Y-Fe-Co-Ni compound Y3Fe6Co2Ni [R-3m, rhombohedral] / DFT (r2SCAN) / mean Y Bader volume 15.0 Å3 / mean Fe Bader volume 15.6 Å3 / mean Co Bader volume 14.9 Å3 / mean Ni Bader volume 17.6 Å3
La3CoAl3Sn2 [P-62m] / DFT (r2SCAN) / mean La Bader volume 23.7 Å3 / mean Co Bader volume 21.7 Å3 / mean Al Bader volume 19.7 Å3 / mean Sn Bader volume 34.8 Å3